Calculated properties

TiMn<sub>2</sub> [P6<sub>3</sub>/mmc, No. 194] by B3LYP => volume of the unit cell (Z = 4) 191.6 Å³
CeAgMnF6 [P-31c] by r²SCAN+U => volume of the unit cell (18 atoms) 284.8 Å³
WCuAl<sub>2</sub> [P4/mmm, No. 123] by PET-OMAD-S (machine-learned potential) => volume of the unit cell (4 atoms) 55.40 Å³
C<sub>5</sub>H<sub>6</sub>N<sub>2</sub>O<sub>5</sub> [P-1, No. 2] by rVV10 => volume of the unit cell 328.2 Å³, number of atoms in the cell 36, volume per atom 9.115 Å³
B2AsN [P-4m2] by rSCAN => volume of the unit cell 38.12 Å³, number of atoms in the cell 4
Sr2PdZnN [P4/mmm] by PET-MAD-S 1.6 (machine-learned potential) => volume of the unit cell (5 atoms) 107.8 Å³, volume per atom 21.55 Å³
La2Ag4MgIn [P4/mmm] by r²SCAN => volume of the unit cell (Z = 1) 188.2 Å³
Pb<sub>3</sub>IF<sub>5</sub> [P-6m2, No. 187] by PBE => volume of the unit cell (9 atoms) 197.9 Å³
PbZrO<sub>3</sub> [R-3, No. 148] by HSE06+D3 => volume of the unit cell (hexagonal axes) 483.0 Å³, number of formula units Z 6
InPO4·H2O [P-1] by r²SCAN+rVV10 => volume of the unit cell (18 atoms) 181.6 Å³, volume per atom 10.09 Å³
Rb<sub>2</sub>Bi<sub>2</sub>(SeO<sub>3</sub>)<sub>3</sub>F<sub>2</sub> [Cm, No. 8] by r²SCAN => volume of the unit cell (Z = 2) 607.3 Å³
Tl3InCl4 [Im-3m] by r²SCAN+rVV10 => volume of the unit cell 435.0 Å³, number of atoms in the cell 16, volume per atom 27.19 Å³
CuHfO<sub>3</sub> [R-3, No. 148] by r²SCAN => volume of the unit cell (hexagonal axes) 339.0 Å³, number of formula units Z 6
Sr2LaRuO6 [R-3] by MACE-MPA-0 (machine-learned potential) => volume of the unit cell (hexagonal axes) 453.6 Å³, number of formula units Z 3, volume per atom 15.12 Å³
RuPb<sub>2</sub> [P4/mmm, No. 123] by MACE-MPA-0 (machine-learned potential) => volume of the unit cell 72.45 Å³, number of atoms in the cell 3
PbSiO3 [Pcca] by r²SCAN => volume of the unit cell (20 atoms) 274.6 Å³
cubic perovskite PbSnO<sub>3</sub> [Pm-3m, No. 221] by r²SCAN+rVV10 => volume of the unit cell (Z = 1) 67.43 Å³
SrHgTc<sub>2</sub>O<sub>8</sub> [P-3m1, No. 164] by r²SCAN+rVV10 => volume of the unit cell 259.0 Å³, number of formula units Z 1, volume per atom 21.58 Å³
MoCo [R-3m, No. 166] by r²SCAN (remark: not the ground state; doubtful) => volume of the unit cell (hexagonal axes, Z = 3) 81.22 Å³
B2 YIr by optB86b-vdW => volume of the unit cell (2 atoms) 39.52 Å³
perovskite CaSnO<sub>3</sub> by r²SCAN => volume of the unit cell (20 atoms) 247.4 Å³
NaMn6TlO12 [P2] by PBE+U => volume of the unit cell 287.8 Å³, number of atoms in the cell 20, volume per atom 14.39 Å³
CsSnCl<sub>3</sub> [R3c, No. 161] by r²SCAN+rVV10 => volume of the unit cell (hexagonal axes) 1008 Å³, number of atoms in the cell 30
Pb2ZrTiO6 [Pmm2] by SevenNet-l3i5 (machine-learned potential) => volume of the unit cell 144.7 Å³, number of atoms in the cell 10
1T-NiTe2 [P-3m1] by r²SCAN+rVV10 => volume of the unit cell 67.71 Å³, number of atoms in the cell 3
InCN2 [P63/mmc] by PET-OMAD-S (machine-learned potential) => volume of the unit cell (8 atoms) 114.1 Å³
B<sub>2</sub>NP [P3m1, No. 156] by r²SCAN => volume of the unit cell 35.14 Å³, number of formula units Z 1, volume per atom 8.785 Å³
perovskite NdScO<sub>3</sub> by HSE06+D3 => volume of the unit cell (20 atoms) 251.8 Å³
Sc<sub>5</sub>AlGaN<sub>7</sub> [R3m, No. 160] by PBEsol => volume of the unit cell (hexagonal axes, 42 atoms) 442.6 Å³
SnSSe [Pbcm] by rVV10 => volume of the unit cell (Z = 4) 371.5 Å³
Ba<sub>2</sub>Al<sub>3</sub>GaSe<sub>8</sub> [Pm, No. 6] by r²SCAN => volume of the unit cell 409.7 Å³, number of atoms in the cell 14
NbVO<sub>3</sub>(OH) [Cc, No. 9] by r²SCAN+U => volume of the unit cell (Z = 4) 287.6 Å³